Q: What does PBEsol give for TaV$_{2}$C$_{2}$ in R$\bar{3}$m?
A: The unit cell volume (hexagonal axes) is 164.1 Å³, the number of atoms in the cell is 15 and the volume per atom is 10.94 Å³.

Task: estimate the PBE result for GaSbSe$_{3}$ in Immm.
Answer: volume of the unit cell (20 atoms) 490.1 Å³ and volume per atom 24.51 Å³

Task: estimate the r²SCAN result for VFeSb$_{2}$ in P$\bar{3}$m1.
Answer: unit cell volume (Z = 1) 79.36 Å³ and volume per atom 19.84 Å³

Q: What does SevenNet-l3i5 (machine-learned potential) give for Cu$_{2}$SnBi in P3m1?
A: The volume of the conventional unit cell (Z = 4) is 330.7 Å³ and the volume per atom is 20.67 Å³.

Task: estimate the r²SCAN result for Cd9InSb2 in P-3m1.
Answer: volume of the unit cell 289.2 Å³, number of formula units Z 1 and volume per atom 24.10 Å³

Q: What does r²SCAN+rVV10 give for FeCoNi$_{3}$Pt$_{3}$ in C2/m?
A: The unit cell volume (16 atoms) is 203.6 Å³ and the volume per atom is 12.73 Å³.

Task: estimate the LDA result for BeZnTe2 in R3m.
Answer: unit cell volume (hexagonal axes) 288.3 Å³ and number of formula units Z 3

Task: estimate the r²SCAN result for YSc2InN4 in I-4m2.
Answer: conventional cell volume (16 atoms) 201.0 Å³